Crystal	Symmetry	Theory	Result
BaMgAg2Al2	P-3m1, No. 164	DFT (r2SCAN)	conventional cell volume (Z = 1) 144.5 Å³; volume per atom 24.08 Å³
Cs2ScAgF6	Fm-3m, No. 225	SevenNet-l3i5 (machine-learned potential)	conventional cell volume (40 atoms) 759.8 Å³
BaMg2AgGe	I4mm	DFT (r2SCAN)	conventional cell volume (10 atoms) 255.9 Å³; volume per atom 25.59 Å³
Ta4Ge3C	Pm, No. 6	DFT-PBEsol	conventional cell volume 127.4 Å³; number of formula units Z 1; volume per atom 15.93 Å³
AgInNF	P3m1, No. 156	optB88-vdW	conventional cell volume 74.36 Å³; number of atoms in the cell 4
stannite Cu2CdSnS4	-	r²SCAN+rVV10	conventional cell volume 334.6 Å³; number of formula units Z 2
BaRuIrGe2	I-4m2	r²SCAN-L	conventional cell volume 212.5 Å³; number of atoms in the cell 10
V2Pt6B	Fm-3m, No. 225	OFR2	conventional cell volume (Z = 4) 515.9 Å³; volume per atom 14.33 Å³
InBNAs	R3m	PET-OMat-S (machine-learned potential)	conventional cell volume (hexagonal axes) 183.1 Å³; number of formula units Z 3; volume per atom 15.26 Å³
CuCo2O4	I41/amd	r²SCAN+U	conventional cell volume 258.2 Å³; number of formula units Z 4
GaY2N3	Amm2	DFT-PBEsol	conventional cell volume (24 atoms) 361.1 Å³
Ga2PBi	I-42d	MACE-MPA-0 (machine-learned potential)	conventional cell volume (Z = 4) 418.0 Å³
Cu3PSe4	Pmn21, No. 31	DFT (r2SCAN)	conventional cell volume 326.2 Å³; number of atoms in the cell 16
Tl6SeI4	P4/mnc, No. 128	BEEF-vdW	conventional cell volume (Z = 2) 972.4 Å³
Sr6RhGa2	P-62m, No. 189	DFT-PBEsol	conventional cell volume (Z = 1) 294.8 Å³
Sr3ZnN2O	P4/mmm, No. 123	DFT-PBEsol	conventional cell volume (7 atoms) 125.6 Å³; volume per atom 17.95 Å³
Na2BaCrO5	I4/mcm, No. 140	DFT (r2SCAN)	conventional cell volume (Z = 4) 532.4 Å³; volume per atom 14.79 Å³
Pb3SnO6	R-3, No. 148	r²SCAN+rVV10	conventional cell volume (hexagonal axes, Z = 3) 426.5 Å³
BaCu2TiS4	P3121	r²SCAN+rVV10	conventional cell volume 519.1 Å³; number of formula units Z 3; volume per atom 21.63 Å³
Rb2AgCrSe4	Fddd, No. 70	r²SCAN+rVV10	conventional cell volume 1905 Å³; number of atoms in the cell 64; volume per atom 29.76 Å³
HgCl2	P3m1, No. 156	optB88-vdW	conventional cell volume 232.6 Å³; number of formula units Z 3; volume per atom 25.85 Å³
In6Al2N7Sb	Cm, No. 8	PET-OMat-S (machine-learned potential)	conventional cell volume 525.9 Å³; number of formula units Z 2
GeOCl2	Cmc21, No. 36	DFT (r2SCAN)	conventional cell volume (Z = 4) 458.7 Å³; volume per atom 28.67 Å³
Zr4CuAg	P4/mmm, No. 123	MACE-MPA-0 (machine-learned potential)	conventional cell volume 123.2 Å³; number of atoms in the cell 6; volume per atom 20.53 Å³
TaB3	R-3m, No. 166	TM	conventional cell volume (hexagonal axes) 211.8 Å³; number of formula units Z 6
GdGaAl3	I4mm, No. 107	DFT-PBEsol	conventional cell volume 191.8 Å³; number of atoms in the cell 10
Co6AgCu	C2/m, No. 12	DFT-PBEsol	conventional cell volume (Z = 2) 181.4 Å³; volume per atom 11.33 Å³
antiperovskite Tb3InN	-	DFT (r2SCAN)	conventional cell volume (Z = 1) 112.2 Å³
TiNbNi2Cu	Ama2, No. 40	DFT (r2SCAN)	conventional cell volume 546.4 Å³; number of formula units Z 8
CsSnH	Ama2, No. 40	DFT (LDA)	conventional cell volume (12 atoms) 367.5 Å³
MgBe2N2	P-3m1	hybrid DFT (HSE06)	conventional cell volume (Z = 1) 37.58 Å³
Hg3Be2Se4Te	R3m, No. 160	hybrid DFT (HSE06)	conventional cell volume (hexagonal axes) 762.2 Å³; number of formula units Z 3